Calculated properties

DFT-r2SCAN gives BaPd2SnP (P4/nmm) a conventional cell volume (10 atoms) of 214.8 Å³.